Calculated properties

Compound	Space group	Case	Method	Result
CdZn3STe3	Pm, monoclinic	Hg_Cd defect, 1/4 substitution	rev-vdW-DF2	calculated widest gap near the Fermi level 0.568 eV; calculated gap between filled and empty levels 0.568 eV
NbRuIrMo	Pmmm, orthorhombic	-	MACE-MPA-0 (machine-learned potential)	volume 15.7 Å³ per atom